Calculated properties

According to r2SCAN+rVV10, the 193Ir Mössbauer spectrum of NaCdIrCl6 (P-31c) has an Ir Mössbauer isomer shift with respect to iridium metal of -1.98 mm/s.

According to r2SCAN, the Mössbauer signal from 193Ir nuclei in MgTi2Co2Ir2Al (P-4m2) has an Ir Mössbauer isomer shift with respect to iridium metal of 1.40 mm/s.

According to r2SCAN, the Mössbauer signal from 193Ir nuclei in Sr2IrAgN (P4/mmm) has an Ir Mössbauer isomer shift with respect to iridium metal of 1.51 mm/s.

At the r2SCAN level, the Mössbauer signal from 193Ir nuclei in 6H-Ba3InIr2O9 shows an Ir Mössbauer isomer shift with respect to iridium metal of -0.53 mm/s.

At the r2SCAN level, the Mössbauer signal from 193Ir nuclei in SrLaIrO6 (P-31c) shows an Ir Mössbauer isomer shift with respect to iridium metal of 1.51 mm/s.

At the r2SCAN level, the Mössbauer signal from 193Ir nuclei in pyrochlore Gd2Ir2O7 shows an Ir Mössbauer isomer shift with respect to iridium metal of -1.13 mm/s.

At the r2SCAN level, the 193Ir Mössbauer spectrum of TmIr2 (Fd-3m) shows an Ir Mössbauer isomer shift with respect to iridium metal of 1.06 mm/s.

According to r2SCAN, the Mössbauer signal from 193Ir nuclei in TbIrSi (Pnma) has an Ir Mössbauer isomer shift with respect to iridium metal of 0.40 mm/s.